{"compound": "Hf3N2S", "space_group": "P6_3/mmc, no. 194", "method": "r²SCAN+rVV10", "density [g/cm³]": 12.51, "energy above competing phases [meV/atom]": 113, "cohesive energy [eV/atom]": 7.26, "states at Fermi level [per eV per atom]": 0.21}